Compound  Space group  Functional  Result
Mg₂Rh₅BeB₂  P4/mbm, #127  r²SCAN  unsigned quadrupole coupling constant (QCC) of Be 0.053 MHz; highest nuclear quadrupole resonance frequency of beryllium 0.026 MHz; EFG Vzz (B) 0.28 ×10²¹ V/m²; boron electric field gradient (EFG) asymmetry parameter 0.24; unsigned quadrupole coupling constant (QCC) of B 0.277 MHz; highest nuclear quadrupole resonance frequency of boron 0.140 MHz
KNa₂ThF₈  I4̄m2, #119  r²SCAN  unsigned quadrupole coupling constant (QCC) of Th 10.5 MHz; highest nuclear quadrupole resonance frequency of thorium 3.16 MHz; EFG Vzz (F) 4.53 ×10²¹ V/m²; fluorine electric field gradient (EFG) asymmetry parameter 0.59
CeEuN₂  R3̄m, #166  r²SCAN  unsigned quadrupole coupling constant (QCC) of N 0.218 MHz; highest nuclear quadrupole resonance frequency of nitrogen 0.163 MHz
Sr5BiNi2O10  I4/mmm  r²SCAN+U  unsigned quadrupole coupling constant (QCC) of Ni 11.5 MHz; highest nuclear quadrupole resonance frequency of nickel 5.74 MHz